ε-silver vanadium oxide, Si<sub>V</sub> defect, site 4i at 0.37 0 0.58 / r2SCAN with HSE06 band edges (remark: further charges may be stable) / (2+/0) thermodynamic transition level above the valence band edge 0.58 eV / (2+/0) thermodynamic transition level below the conduction band edge 1.31 eV
neodymium tungstate (Nd<sub>2</sub>W<sub>3</sub>O<sub>12</sub>) (space group C2/c) / r²SCAN / elastic stiffness constant C<sub>44</sub> 32.8 GPa / elastic stiffness constant C<sub>55</sub> 25.0 GPa / elastic stiffness constant C<sub>66</sub> 45.5 GPa / elastic stiffness constant C<sub>15</sub> -2.7 GPa / elastic stiffness constant C<sub>25</sub> -6.3 GPa / elastic stiffness constant C<sub>35</sub> 9.5 GPa
Y<sub>2</sub>Pd<sub>2</sub>Al<sub>3</sub> (space group C2/m) / r²SCAN / plasma energy ħω_p 3.78 eV / root-mean-square Fermi velocity 4.36 ×10⁵ m/s / product of resistivity and mean free path 17.1 ×10⁻¹⁶ Ω m² / plasma frequency along the direction where it is lowest 2.80 eV / maximum plasma frequency 4.56 eV / resistivity–mean free path product along the best axis 12.5 ×10⁻¹⁶ Ω m²
PdPt<sub>5</sub>Sn<sub>2</sub> (space group I4/mmm) / r²SCAN / formation energy per atom -0.43 eV per atom
RhGeTe<sub>4</sub> (space group C2/m) / r2SCAN+D4 / modulus of rigidity (G) 22 GPa / modulus of elasticity 59 GPa
K<sub>3</sub>Zn<sub>2</sub>F<sub>7</sub> (space group I4/mmm) / r²SCAN / average phonon frequency of the K atoms 131 cm^-1 / average phonon frequency of the Zn atoms 201 cm^-1 / average phonon frequency of the F atoms 243 cm^-1
ScFe<sub>4</sub>Al (space group F-43m) / r²SCAN / small-sphere absorption in water over the 400–700 nm range 16 μm²/μm³ / small-sphere absorption in water over the 700–1350 nm range 5.1 μm²/μm³
YNiIn<sub>5</sub> (space group P4/mmm) / PET-OMat-S (machine-learned potential) / formation energy per atom -0.31 eV per atom
B<sub>2</sub>NP (space group R3m), -0.75% biaxial strain in the (0001) plane / GGA-PBEsol (remark: without LO-TO splitting) / highest optical phonon frequency at Γ 1066 cm^-1
Mn<sub>3</sub>Ga<sub>4</sub> (space group C2/m) / r²SCAN / elastic stiffness constant C<sub>11</sub> 156 GPa / elastic stiffness constant C<sub>12</sub> 45.8 GPa / elastic stiffness constant C<sub>13</sub> 45.9 GPa / elastic stiffness constant C<sub>22</sub> 147 GPa / elastic stiffness constant C<sub>23</sub> 49.0 GPa / elastic stiffness constant C<sub>33</sub> 134 GPa
RbTcF<sub>6</sub> (space group R-3m) / r2SCAN shifted to the HSE06 gap / theoretical absorption onset energy minus bandgap 0.04 eV / photon energy at which the direct absorption coefficient reaches 10 μm⁻¹ 2.15 eV / 589 nm absorption coefficient due to k-conserving transitions 3.7 per μm / photovoltaic efficiency limit of a 0.5 μm film from direct optical transitions 8.0 %
CaInAs (space group P4/nmm) / r2SCAN+rVV10 / unscreened Drude plasma energy 3.56 eV / minimum principal-axis bare plasma energy ħω_p,min 2.37 eV / lowest-energy plasmon 12.85 eV / opaque-surface solar absorptance α<sub>sol</sub> 58 % / visible light transmission (VLT) through a 10 nm film 44 % / hyperbolic window width 0.00 eV
Cs<sub>3</sub>Ca<sub>2</sub>CuCl<sub>9</sub> (space group C2/m) / HSE06 / largest absolute integrated magnetization in any Cu atomic sphere 0.72 Bohr magnetons
tetragonal calcium titanate / r²SCAN / theoretical band-gap energy 2.74 eV; vs lab value: CaTiO3 (Pnma): band gap 3.5 eV (powder)
Mg4NiPt15 (space group P4/mmm) / r²SCAN / absolute value of the spin moment μ<sub>S</sub> at the Ni site (SOC included) 0.91 Bohr magnetons
Zr<sub>3</sub>Nb–HfSiO<sub>4</sub> interface / r2SCAN with HSE06 band edges (remark: a learned potential made the glass; doubtful) / hole injection barrier 4.882 eV
NdBi<sub>2</sub>O<sub>4</sub>I (space group P4/mmm), N<sub>O</sub> defect / r2SCAN with HSE06 band edges / ZPL energy for electron capture by the 0 charge state 1.05 eV / average vibrational quantum for electron capture by a centre of charge 0 37 meV / classical electron capture barrier for charge state 0 0.01 eV
CuCr2Te4 (space group I41/amd), Fe substituting for Cu, 1 in 4 / LDA (remark: doubtful: it includes the strain energy of another functional's geometry) / substitutional energy 1.19 eV
AuPS<sub>4</sub> (space group P-1) / HSE06 / theoretical band-gap energy 1.78 eV
RhAsSe (space group P2<sub>1</sub>3), hole-type charge carriers / HSE06 + SOC / Seebeck coefficient at 900 K and a carrier concentration of 1e+18 cm⁻³ 714 μV K⁻¹ / Seebeck coefficient at 900 K and a carrier concentration of 1e+19 cm⁻³ 517 μV K⁻¹ / Seebeck coefficient at 900 K and a carrier concentration of 1e+20 cm⁻³ 321 μV K⁻¹ / Seebeck coefficient at 900 K and a carrier concentration of 1e+21 cm⁻³ 141 μV K⁻¹
LaPtAg (space group Pnma) / r²SCAN / elastic stiffness constant C<sub>44</sub> 34.5 GPa / elastic stiffness constant C<sub>55</sub> 25.8 GPa / elastic stiffness constant C<sub>66</sub> 36.0 GPa
Sr<sub>3</sub>Fe<sub>2</sub>ZrO<sub>9</sub> (space group P-3m1) / r2SCAN+U / average volume per atom 12.3 Å^3/atom
FrRa2Co2F9 (space group R3m) / r2SCAN+U / formation energy per atom -3.20 eV per atom
ScCoNi2Ga4 (space group R-3m) / r²SCAN / plasma energy ħω_p 4.45 eV / root-mean-square Fermi velocity 5.36 ×10⁵ m/s / product of resistivity and mean free path 14.1 ×10⁻¹⁶ Ω m² / plasma frequency along the direction where it is lowest 2.66 eV / maximum plasma frequency 5.12 eV / resistivity–mean free path product along the best axis 10.8 ×10⁻¹⁶ Ω m²